First-principles data

TaCoPtAl5 (space group Pmm2)
functional: SOGGA11
compression modulus: 133 GPa

Ca3Cu2Zn4 (space group C2/m)
functional: r2SCAN meta-GGA
compression modulus: 51 GPa

PbSn4SeTe4 (space group I4/mmm)
functional: DFT (PBEsol)
compression modulus: 48 GPa

SrCuInSe3 (space group P21/m)
functional: r2SCAN+rVV10
compression modulus: 51 GPa

half-Heusler YPtBi
functional: r2SCAN+rVV10
compression modulus: 101 GPa

Cu3NiS4 (space group I-42m)
functional: r2SCAN meta-GGA
compression modulus: 88 GPa

BaIrGe (space group P4/nmm)
functional: r2SCAN+rVV10
compression modulus: 34 GPa

Ti12O23(O2) (space group Cm)
functional: r2SCAN meta-GGA
compression modulus: 192 GPa

Ni6Ga2B (space group Fm-3m)
functional: r2SCAN meta-GGA
compression modulus: 202 GPa

Na2Mo3Te3O16 (space group C2)
functional: r2SCAN meta-GGA
compression modulus: 35 GPa

Ag2Au4Zn3 (space group C2/m, #12)
functional: r2SCAN meta-GGA
compression modulus: 126 GPa

BaAu2ZnAl (space group I-4m2)
functional: r2SCAN meta-GGA
compression modulus: 59 GPa